First-principles data

Ba$_2$SrV$_2$O$_8$ (R$\bar{3}$m); PET-MAD-S 1.6 (machine-learned potential); unit cell volume (hexagonal axes): 599.5 Å³; number of formula units Z: 3
Si$_8$C$_7$Ge (P3m1); GFN1-xTB (tight binding); volume of the conventional unit cell: 205.2 Å³; number of formula units Z: 1; volume per atom: 12.82 Å³
RbK₆NaO (P1); r2SCAN; unit-cell volume: 505.3 Å³; number of formula units Z: 1
Y$_2$CuTe (R3m); r²SCAN+SOC; cell volume V (hexagonal axes): 321.5 Å³; number of atoms in the cell: 12
CoPt2Si6 (I4/mmm); revPBE; unit cell volume (18 atoms): 276.0 Å³
2H-tungsten(IV) telluride; r²SCAN+rVV10; cell volume: 154.2 Å³; number of formula units Z: 2
Ni (nickel); PET-OMat-S (machine-learned potential); unit cell volume: 43.06 Å³; number of atoms in the cell: 4
Sn3GeO8 (Pmmm); PBEsol; cell volume: 138.6 Å³; number of atoms in the cell: 12
HfTiN2 (R-3m); r²SCAN+rVV10; volume of the unit cell (hexagonal axes, 12 atoms): 126.5 Å³
YFe8Co4 (I4/mmm); r2SCAN; conventional cell volume (26 atoms): 335.7 Å³
TiPt2Se4Te2 (P-3m1); rVV10; unit cell volume (Z = 1): 215.7 Å³; volume per atom: 23.97 Å³
T2-MgAl$_2$C$_2$; r2SCAN; unit-cell volume (5 atoms): 56.75 Å³